We ran LAK on Li2ZnSi (F-43m) and found that its ρ is 3.24 g cm⁻³. When zircon ScVO₄ is calculated with r²SCAN, the ρ is 3.78 g cm⁻³, the decomposition energy (negative if stable) is -55 meV atom⁻¹ and the cohesive energy is 6.48 eV atom⁻¹. In experiments on it, the density is 3600 kg/m³.